Calculated properties

## orthorhombic Sc7V2Te2 (space group Imm2, orthorhombic)
PBEsol results
ΔHf: -0.28 eV atom⁻¹

## orthorhombic La6GeP4 (space group Cmcm, orthorhombic)
r2SCAN+rVV10 results
occupied Ge 4p band centre relative to EF: -1.25 eV
3p-projected electron count per P site in the occupied bands: 3.8
occupied P 3p band centre relative to EF: -2.37 eV

## monoclinic ScIn3Ti2Se10(010) surface (space group C2/m, monoclinic)
r2SCAN+rVV10 results
surface energy: 0.42 J m⁻²

## rhombohedral Co3Zn2Ge2 (space group R-3m, rhombohedral), rhodium incorporated on the cobalt sublattice (RhCo) (11-fold site), 1 in 12
MS-PBEl results
remark: doubtful: it includes the strain energy of another functional's geometry
substitution energy: -0.60 eV

## tetragonal Co4AgSn5 (space group P4/mmm, tetragonal)
LDA results
remark: doubtful: it includes the strain energy of another functional's geometry
ΔHf: 0.15 eV atom⁻¹

## monoclinic Ni2F5 (space group C2/m, monoclinic)
r2SCAN+U results
Re εr at 633 nm wavelength: 0.91
imaginary part of the dielectric function at 633 nm: 2.6

## orthorhombic HfAsS (space group Immm, orthorhombic)
PBEsol with spin–orbit coupling results
Tc with μ* = 0.10: 0.00 K
Tc with μ* = 0.16: 0.00 K

## orthorhombic Zr2Co2Al(100) surface (space group Immm, orthorhombic), 6.0 Å film
PBEsol results
electronic density of states near the Fermi level (within about 0.2 eV): 0.975 states/eV per atom

## orthorhombic Ti2PdPt (space group Cmmm, orthorhombic)
r2SCAN results
C_abs/V of a small sphere in water (400–700 nm): 16 μm²/μm³
C_abs/V of a small sphere in water (700–1350 nm): 5.0 μm²/μm³

## orthorhombic Mo3MnB4 (space group Pmm2, orthorhombic)
r2SCAN results
shortest B–B bond length: 1.83 Å
distance between the nearest manganese and boron atoms: 2.22 Å
distance between the nearest molybdenum and boron atoms: 2.29 Å

## Mn2Fe5Si8O24 (space group Pnnm)
r2SCAN+U results
local magnetic moment on Mn: -4.14 μ_B

## orthorhombic Y4BS3 (space group Cmmm, orthorhombic)
r2SCAN results
⟨V_Bader⟩(Y): 15.2 Å3
⟨V_Bader⟩(B): 25.0 Å3
⟨V_Bader⟩(S): 27.3 Å3

## rhombohedral SrLaAsSe (space group R3m, rhombohedral)
r2SCAN+rVV10 results
B/G: 1.56
longitudinal sound velocity: 4.44 km/s
transverse wave speed cT: 2.61 km/s
average sound speed v_avg: 2.89 km/s
Debye temperature TD: 276 K
κL,min: 0.55 W/mK

## V3Cr2Au (space group P4/mmm)
r2SCAN with spin–orbit coupling results
μ₀M_spin: 0.23 T

## C7H6HgI2N2 (space group P21/c)
r2SCAN+rVV10 results
elastic stiffness constant C44: 4.6 GPa
elastic stiffness constant C55: 3.3 GPa
elastic stiffness constant C66: 6.3 GPa
elastic stiffness constant C15: 0.3 GPa
elastic stiffness constant C25: 2.8 GPa
elastic stiffness constant C35: -2.4 GPa

## trigonal Fe2Pd7 (space group P-31m, trigonal)
MACE-MPA-0 (machine-learned potential) results
second-order elastic constant C44: 59.00 GPa
Poisson's ratio from the Hill-averaged bulk and shear moduli: 0.333
polycrystalline longitudinal elastic wave velocity vl: 4.776 km/s
transverse wave speed cT in a polycrystalline solid: 2.392 km/s
elastic Debye temperature θD: 324.8 K

## C11H19NO5 (space group P21)
r2SCAN+rVV10 results
average QTAIM charge of C: 0.54 e
average QTAIM charge of H: 0.07 e
average QTAIM charge of O: -1.21 e
average QTAIM charge of N: -1.26 e

## tetragonal SrCu2P2 (space group P4/nmm, tetragonal)
r2SCAN results
D(EF): 0.34 per eV per atom

## hauerite (manganese disulfide) (space group Pa-3, cubic), at 300 K
r2SCAN results
phonon frequency below which 50% of the heat is carried for a grain size of 100 nm: 80 cm⁻¹
phonon frequency below which 90% of the heat is carried for a grain size of 100 nm: 174 cm⁻¹

## P63mc aluminum nitride (0001)A with a R-3m Ti5Al2C3(0001) overlayer
r2SCAN+rVV10 results
remark: this method failed a lab check: work of separation
W_sep: 4.42 J m⁻²

## Aem2 Bi2TeO5(100) on R3m MoS2(0001)
r2SCAN+rVV10 with HSE06 band edges results
VBO (film − the substrate): -0.47 eV
CBO (film − the substrate): 1.20 eV

## monoclinic GaAl2N3 (space group Cc, monoclinic)
r2SCAN results
Miller's rule coefficient Δ: 0.027 pm/V

## tetragonal In4Al (space group I4/m, tetragonal)
r2SCAN+rVV10 results
calculated density: 6.71 g/cm³
energy above the convex hull of competing phases: 109 meV per atom
energy of cohesion: 2.76 eV atom⁻¹
density of states at the Fermi energy: 0.41 per eV per atom

## trigonal Mg4Sb2O9 (space group P-3c1, trigonal), vacant magnesium site (VMg), site 4d at 1/3 2/3 0.31
r2SCAN with HSE06 band edges results
zero-phonon energy for electron capture at a centre of charge -1: 2.52 eV
lattice relaxation energy for electron capture by the -1 charge state: 1.19 eV
⟨ħω⟩ (e⁻ capture, initial q = -1): 62 meV
lower limit of the Huang-Rhys parameter for electron capture at q = -1: 19.3
classical energy barrier to non-radiative electron capture by the defect in charge state -1: 0.37 eV
luminescence peak if a centre of charge -1 captures an electron radiatively: 1.33 eV

## trigonal SrFeIrO6 (space group P312, trigonal)
r2SCAN+U results
specific heat at constant volume at 298 K: 0.401 J/g·K

## CaSn2F6 (space group P-1), F vacancy, site 2i at 0.14 0.92 0.4
r2SCAN+rVV10 with HSE06 band edges results
(+/0) thermodynamic transition level above the valence band edge: 2.99 eV
(+/0) thermodynamic transition level below the conduction band edge: 1.31 eV
(0/-) thermodynamic transition level above the valence band edge: 3.34 eV
(0/-) thermodynamic transition level below the conduction band edge: 0.96 eV

## tetragonal Cu2AlBSe4 (space group I-4, tetragonal), magnesium incorporated on the aluminum sublattice (MgAl)
r2SCAN with HSE06 band edges results
(0/-) thermodynamic transition level above the valence band edge: 0.10 eV
(0/-) thermodynamic transition level below the conduction band edge: 2.54 eV

## triclinic C17H11Cl2N3O (space group P-1, triclinic)
r2SCAN+rVV10 results
2p-projected electron count per N site in the occupied bands: 3.4
normalized first moment of the occupied N 2p projected density of states about the VBM: -4.31 eV
3p-projected electron count per Cl site in the occupied bands: 5.1
normalized first moment of the occupied Cl 3p projected density of states about the VBM: -3.08 eV

## amorphous HfSiO4, Al on Si's site
HSE06 results
remark: this method missed its lab check; a learned potential made the glass; only 2 of 6 sites gave a value
σ[ε_vert(-1→0) − E_VBM] over sites: 0.07 eV

## orthorhombic NiPdSi2O8 (space group Imm2, orthorhombic)
PBEsol+DMFT results
largest paramagnetic-state d-shell local moment at long times: 0.044 μ_B
largest equal-time local magnetic moment of any d shell: 1.178 μ_B

## C12H24Cl4CuN6O8S2 (space group P-1)
r2SCAN+rVV10 results
⟨V_Bader⟩(Cl): 26.8 Å3

## V3Ru (space group Cmcm)
OFR2 results
remark: doubtful: it includes the strain energy of another functional's geometry
ΔHf: -0.31 eV atom⁻¹